With MACE-MPA-0 (machine-learned potential), we obtain for HgAlSeBr in Cm (remark: doubtful) a volume of the unit cell of 278.2 Å³, a number of atoms in the cell of 8 and a volume per atom of 34.77 Å³.

Calculations on Pb2CoTaO6 in Fm-3m with r²SCAN yield a volume of the unit cell (Z = 4) of 478.8 Å³ and a volume per atom of 11.97 Å³.

Calculations on ScN in Fm-3m with LDA yield a volume of the unit cell (8 atoms) of 87.27 Å³ and a volume per atom of 10.91 Å³.

Calculations on Pt9CdIn2 in P-3m1 with r²SCAN yield a volume of the unit cell (Z = 1) of 193.6 Å³.